r2SCAN with spin–orbit coupling predicts that Fe$_{6}$W$_{6}$C (space group Fd$\bar{3}$m, No. 227) has an orbital moment of C for a-axis magnetisation of 0.002 Bohr magnetons.
r2SCAN with spin–orbit coupling gives PtNiFeTi (space group Pmmm, No. 47) a μ$_{orb}$ of Pt (spins ∥ c) of 0.035 Bohr magnetons.
r2SCAN with spin–orbit coupling gives Cu$_{2}$CoSc$_{8}$ (space group C2/m, No. 12) an orbital moment μ$_{L}$ of Co for b-axis magnetisation of 0.040 Bohr magnetons.
r2SCAN with spin–orbit coupling predicts that B2 RuV (space group Pm$\bar{3}$m, No. 221) has an orbital moment of V for a-axis magnetisation of -0.005 Bohr magnetons and an orbital moment of Ru for a-axis magnetisation of 0.013 Bohr magnetons.
r2SCAN with spin–orbit coupling predicts that wolframite-type ReMnO$_{4}$ has an orbital magnetic moment of manganese with spins along [0.40 0.40 1] of -0.005 Bohr magnetons, an orbital magnetic moment of rhenium with spins along [0.40 0.40 1] of -0.118 Bohr magnetons, an orbital magnetic moment of manganese with spins along [−0.51 1 −0.33] of 0.003 Bohr magnetons and an orbital magnetic moment of rhenium with spins along [−0.51 1 −0.33] of -0.114 Bohr magnetons.
r2SCAN with spin–orbit coupling gives VTi$_{2}$Sc (space group P4/mmm, No. 123) a μ$_{orb}$ of Sc (spins ∥ c) of -0.003 Bohr magnetons, a μ$_{orb}$ of Ti (spins ∥ c) of -0.004 Bohr magnetons, a μ$_{orb}$ of V (spins ∥ c) of -0.017 Bohr magnetons, an orbital moment of Sc for a-axis magnetisation of -0.003 Bohr magnetons, an orbital moment of Ti for a-axis magnetisation of -0.006 Bohr magnetons and an orbital moment of V for a-axis magnetisation of -0.019 Bohr magnetons.
r2SCAN with spin–orbit coupling gives cubic double perovskite WMnSr$_{2}$O$_{6}$ an orbital magnetic moment of manganese with spins along [1 1 $\bar{1}$] of 0.017 Bohr magnetons and an orbital magnetic moment of manganese with spins along [1 $\bar{1}$ 0] of 0.017 Bohr magnetons.
r2SCAN with spin–orbit coupling predicts that Co$_{2}$CrTi$_{3}$ (space group Cmmm, No. 65) has a μ$_{orb}$ of Co (spins ∥ c) of 0.042 Bohr magnetons and an orbital moment μ$_{L}$ of Co for b-axis magnetisation of 0.041 Bohr magnetons.
r2SCAN with spin–orbit coupling gives VNb$_{2}$Ra$_{3}$O$_{9}$ (space group P$\bar{3}$m1, No. 164) a μ$_{orb}$ of V (spins ∥ c) of -0.030 Bohr magnetons and an orbital moment of V for a-axis magnetisation of -0.029 Bohr magnetons.
r2SCAN with spin–orbit coupling predicts that MnSr$_{2}$N$_{2}$ (space group C2/m, No. 12) has an orbital moment μ$_{L}$ of Mn for b-axis magnetisation of -0.016 Bohr magnetons.
r2SCAN with spin–orbit coupling predicts that PtFe$_{2}$Nb (space group P4/mmm, No. 123) has an orbital moment of Nb for a-axis magnetisation of -0.017 Bohr magnetons.
r2SCAN with spin–orbit coupling gives PdFeSc$_{2}$C (space group P4/mmm, No. 123) a μ$_{orb}$ of Pd (spins ∥ c) of 0.010 Bohr magnetons and an orbital moment of Pd for a-axis magnetisation of 0.007 Bohr magnetons.
r2SCAN with spin–orbit coupling gives MnNiTe (space group F$\bar{4}$3m, No. 216) an orbital moment of Ni for a-axis magnetisation of 0.028 Bohr magnetons, an orbital moment of Mn for a-axis magnetisation of 0.016 Bohr magnetons and an orbital moment of Te for a-axis magnetisation of -0.005 Bohr magnetons.
r2SCAN with spin–orbit coupling predicts that TiV2Ir5 (space group Pbam) has an orbital moment of Ti for a-axis magnetisation of 0.005 Bohr magnetons, an orbital moment of V for a-axis magnetisation of 0.004 Bohr magnetons, an orbital moment μ$_{L}$ of Ti for b-axis magnetisation of 0.005 Bohr magnetons and an orbital moment μ$_{L}$ of V for b-axis magnetisation of 0.010 Bohr magnetons.
r2SCAN with spin–orbit coupling predicts that CrTa$_{2}$B$_{6}$ (space group P6/mmm, No. 191) has a μ$_{orb}$ of Ta (spins ∥ c) of 0.002 Bohr magnetons and an orbital moment of Ta for a-axis magnetisation of 0.003 Bohr magnetons.
r2SCAN with spin–orbit coupling gives CuNi$_{9}$V$_{2}$ (space group P4/mmm, No. 123) a μ$_{orb}$ of V (spins ∥ c) of -0.003 Bohr magnetons, a μ$_{orb}$ of Cu (spins ∥ c) of 0.004 Bohr magnetons, an orbital moment of V for a-axis magnetisation of -0.001 Bohr magnetons and an orbital moment of Cu for a-axis magnetisation of 0.001 Bohr magnetons.